## monoclinic ThMn (space group #11)
DFT-r2SCAN results
unit cell volume: 196.4 Å³
number of atoms in the cell: 8
volume per atom: 24.55 Å³

## Cu4Au2O7 (space group C2)
DFT-r2SCAN results
unit cell volume (52 atoms): 641.2 Å³

## tetragonal Ir$_{5}$Ag (space group #123)
GAM results
unit cell volume (6 atoms): 89.90 Å³

## orthorhombic ordered Ta$_{0.5}$Nb$_{0.5}$P (space group #44)
PET-OMAD-S (machine-learned potential) results
unit cell volume: 123.9 Å³
number of atoms in the cell: 8

## NiY2SnS6 (space group P-6m2)
DFT-PBE results
unit cell volume: 234.1 Å³
number of formula units Z: 1
volume per atom: 23.41 Å³

## monoclinic SnSSe (space group #12)
PET-OMat-S+D3(BJ) (machine-learned potential) results
unit cell volume (Z = 4): 291.1 Å³

## orthorhombic MgMnF$_{4}$ (space group #65)
PET-OMat-S (machine-learned potential) results
unit cell volume: 151.0 Å³
number of atoms in the cell: 12

## monoclinic FeTh$_{3}$Br$_{3}$ (space group #11)
r2SCAN+rVV10 results
unit cell volume: 415.7 Å³
number of formula units Z: 2
volume per atom: 29.69 Å³

## tetragonal Sc$_{2}$RuMg$_{2}$ (space group #139)
r2SCAN+SOC results
unit cell volume (Z = 2): 206.4 Å³

## hexagonal U$_{2}$Ni$_{3}$Al (space group #194)
DFT-PBEsol results
unit cell volume: 174.7 Å³
number of formula units Z: 2
volume per atom: 14.56 Å³

## orthorhombic HoFeC$_{2}$ (space group #38)
DFT-r2SCAN results
unit cell volume (Z = 2): 96.96 Å³

## monoclinic LiIr(SO$_{4}$)$_{2}$ (space group #12)
DFT-PBEsol results
unit cell volume: 270.7 Å³
number of formula units Z: 2

## Co2PtGa3 (space group P4/mmm)
DFT-PBEsol results
unit cell volume (6 atoms): 75.11 Å³

## hexagonal Zr$_{3}$NiAuCuAl$_{3}$ (space group #174)
EAM (force field) results
unit cell volume (Z = 1): 159.5 Å³

## BaFeH8 (space group P4/nmm)
DFT-r2SCAN results
unit cell volume (20 atoms): 184.8 Å³

## AgSn2As3 (space group Cc)
DFT-PBEsol results
unit cell volume (Z = 4): 655.9 Å³

## monoclinic CaLaC$_{4}$ (space group #12)
DFT-r2SCAN results
unit cell volume (Z = 2): 197.8 Å³

## CuInO3 (space group R3m)
DFT-r2SCAN results
unit cell volume (hexagonal axes, Z = 3): 168.9 Å³

## monoclinic Hf$_{12}$Be$_{4}$PbSi$_{8}$Te$_{4}$ (space group #12)
r2SCAN+rVV10 results
unit cell volume (58 atoms): 1085 Å³

## Li2SnSTe2 (space group P3m1)
DFT (LDA) results
unit cell volume: 132.5 Å³
number of atoms in the cell: 6

## NaRa2O6Br (space group Fm-3m)
DFT-PBEsol results
unit cell volume: 573.2 Å³
number of atoms in the cell: 40

## trigonal BaGa$_{2}$Ge$_{2}$ (space group #164)
DFT (LDA) results
unit cell volume (Z = 1): 119.0 Å³

## trigonal Sn$_{2}$Bi$_{2}$Te$_{5}$ (space group #164)
rVV10 results
unit cell volume (Z = 1): 316.1 Å³

## orthorhombic Ba$_{3}$GaAlSn$_{2}$ (space group #44)
BEEF-vdW results
unit cell volume (Z = 2): 508.0 Å³